crystal; space group; case; theory; cubic forces at classical thermal displacements percent of harmonic; four phonon percent of heat carrying phonons scattering; tunnelling percent of conductivity
GeTe2; I-42d; at 600 K; r²SCAN+rVV10; 27; 21; 14
KYbS2; R-3m; at 300 K; r2SCAN; 21; 11; 1
YSbSe3; P21/m; at 600 K; r²SCAN+rVV10; 27; 10; 10
LuSF; #166; at 600 K; r2SCAN; 24; 13; 9